r2SCAN run on Ni2Pd9Zn in P4/mmm, No. 123 finished: total magnetic moment per atom = 0.3 μ_B/atom
r2SCAN run on amorphous silicon aluminum phosphorus oxide (Si0.79Al0.13P0.08O1.975) (remark: a learned potential made the glass) finished: DC dielectric constant = 4.190
r2SCAN run on Pu2S6TiTl3 in C2/m, No. 12 finished: electron effective mass at 8° from [10−1] = 3.8 m_0, m_e*[010] = 8.1 m_0, effective electron mass m*_e (∥ [101]) = 8.6 m_0
r2SCAN run on FeZn4Zr in F-43m, No. 216 finished: electric field gradient (EFG) V_zz at zirconium nuclei = -0.47 ×10²¹ V/m², EFG asymmetry parameter η at the Zr site = 0.00, Zr quadrupolar coupling constant C_Q (absolute value) = 2.02 MHz, highest-frequency Zr NQR line = 0.606 MHz, electric field gradient (EFG) V_zz at iron nuclei = -0.18 ×10²¹ V/m², EFG asymmetry parameter η at the Fe site = 0.00